First-principles data

- Sn2Cu2Y (space group P4/nmm, no. 129): r2SCAN lattice constant a 4.341 Å, c-axis lattice parameter 10.74 Å, volumetric mass density 7.441 g/cm3, average nearest-neighbor distance 2.690 Å, shortest Sn–X distance (X in the first shell) 2.482 Å, distance from Sn to its farthest first-shell neighbor 2.637 Å
- 4H-silicon carbide (space group P6_3mc, no. 186), C-site P adjacent to C-site S: HSE06 (remark: at or just beyond a band edge in HSE06) E(0/1-) - E_VBM 3.24 eV, E_CBM - E(0/1-) -0.10 eV
- BiInNa2I6 (space group R3, no. 146): r2SCAN+D3(BJ) calculated VBM–CBM gap 1.7 eV
- Mo3WSe2S6 (space group P-6m2, no. 187), vacant Se site, under the most favorable growth conditions for the defect: r2SCAN+rVV10 with HSE06 band edges charge-state 0 formation energy (E_F at the VB maximum) 1.41 eV, charge-state -1 formation energy (E_F at the VB maximum) 2.67 eV
- TiK2N2 (space group P-3m1, no. 164): HISS mean density of states in a window of roughly ±0.2 eV centred on E_F 0.365 states/eV per atom, single-crystal elastic constant C11 152.5 GPa, single-crystal elastic constant C12 47.53 GPa, single-crystal elastic constant C13 3.23 GPa, single-crystal elastic constant C33 27.41 GPa, single-crystal elastic constant C44 -0.19 GPa
- Pd3CdO4 (space group Pm-3n, no. 223): r2SCAN L* value 67, redness (a*) 5, b* value 1, CIE 1976 a,b chroma 5
- Rb3Ag(SeO4)2 (space group P-3m1): r2SCAN shifted to the HSE06 gap refractive index for 589 nm light polarised normal to the c axis 1.71, n_c(589 nm) 1.73
- AlIn4LiS8 (space group F-43m, no. 216): HSE06 calculated smallest valence-to-conduction band separation at the same k-point 2.15 eV
- Cs4Ca2Cl4IBr3 (space group Amm2), +0.5% uniaxial strain along [010]: r2SCAN atomic volume 39 A^3/atom
- InSe2 (space group C2/m): r2SCAN + SOC (remark: The undoped crystal's own electrons and holes change the coefficient by 10 μV/K or more up to 10¹⁸ per cm³ at 600 K and up to 10¹⁹ at 900 K, and the second set's often at heavier doping and lower temperature too. Those values, of which some even have their sign reversed, hang on the gap, and on giving electrons and holes the same relaxation time. r2SCAN usually makes a gap too narrow. HSE06 gives these bands a gap of 0.87 eV) electrical conductivity divided by relaxation time (undoped, third-best conducting axis, 300 K) 3e-05 ×10¹⁸ per Ω m s, electrical conductivity divided by relaxation time (undoped, third-best conducting axis, 600 K) 0.012 ×10¹⁸ per Ω m s, electrical conductivity divided by relaxation time (undoped, third-best conducting axis, 900 K) 0.13 ×10¹⁸ per Ω m s
- AlY4Si3 (space group Pmm2, no. 25): r2SCAN number of electrons in occupied 4d states per Y atom 2.1, occupied Y 4d band center relative to the Fermi level -1.88 eV, number of electrons in occupied 3p states per Al atom 2.3, occupied Al 3p band center relative to the Fermi level -2.23 eV, number of electrons in occupied 3p states per Si atom 3.0, occupied Si 3p band center relative to the Fermi level -2.84 eV
- GaN (gallium nitride), Ga-site In, under the most favorable growth conditions for the defect: r2SCAN with HSE06 band edges energy of defect formation with the Fermi level at the gap centre 1.31 eV